With r²SCAN+U, we obtain for SrV8O18 (space group P2/c) a unit cell volume of 675.5 Å³ and a number of atoms in the cell of 54.

With r²SCAN, we obtain for In3GaO6 (space group No. 8) a unit cell volume of 263.8 Å³, a number of formula units Z of 2 and a volume per atom of 13.19 Å³.

With r²SCAN+rVV10, we obtain for C11H13N2O2PS (space group No. 2) a unit cell volume (Z = 2) of 581.4 Å³ and a volume per atom of 9.690 Å³.

Calculations on ordered In0.25Ga0.5Al0.25Sb (space group No. 82) with LDA yield a unit cell volume of 466.4 Å³ and a number of atoms in the cell of 16.